Calculated properties

| formula | space group | system | theory | result |
|---|---|---|---|---|
| Fm-3m NaF(100) on Fm-3m Rb2O(110) | - | - | r²SCAN+rVV10 | W<sub>sep</sub> 0.399 J/m^2; shortest interatomic distance across the interface 2.40 Å; potential step due to the interface dipole 0.581 eV |
| ZnGa2S4 | P-42m | at 600 K | r²SCAN | phonon frequency below which 50% of the heat is carried for a grain size of 100 nm 69 cm^-1; phonon frequency below which 90% of the heat is carried for a grain size of 100 nm 121 cm^-1 |